With PBE force theorem, we obtain for CrF₆KPd (Pmmm, orthorhombic) (transition: Néel) a Weiss constant θ from force-theorem J_ij of -14 K.

Calculations on ZnTlAlO4 (R3m) with SevenNet-l3i5+D3(BJ) (machine-learned potential) yield a min. optical phonon freq. at Γ (imag. as negative) of 75.87 cm-1.

Calculations on Al₃SiZr₂ (P6₃/mmc, hexagonal) with DFT (r2SCAN) yield a volume per atom of 17 Å³ per atom.

With revTPSS, we obtain for Tl2InGaSe4 (I-42m) a volume per atom of 27 Å³ per atom.

Calculations on cadmium gallium telluride (I4̄2m, tetragonal) with at 0 K, r²SCAN+rVV10 yield a max. clamped EO coefficient r_ij of 5.86 pm/V, a clamped (n³r)_max of 160.3 pm/V and a largest clamped electro-optic figure of merit n³r/ε with ε along the field of 13.64 pm/V.

With DFT (r2SCAN), we obtain for orthorhombic manganese monophosphide (Pnma, orthorhombic) a net transport spin polarization along the majority-spin direction of 0.0 %, a minimum directional plasma frequency of 2.36 eV, an ω_p (maximum over directions) of 2.81 eV, a ρλ figure of merit of 20.3 10⁻¹⁶ Ω m², a ρ_0λ along the optimal transport axis of 17.9 10⁻¹⁶ Ω m² and a ρλ along the worst axis of 22.3 10⁻¹⁶ Ω m².

With DFT (r2SCAN), we obtain for cristobalite-like germanium(IV) selenide (I4̄2d, tetragonal) a calculated energy band gap of 1.4 eV. Experiment gives GeSe2 (amorphous) an optical gap of 2.2 eV (optical absorption).

Calculations on HfMoO₁₀P₂ (P4/n, tetragonal) with DFT (r2SCAN) yield a volume per atom of 12 Å³ per atom.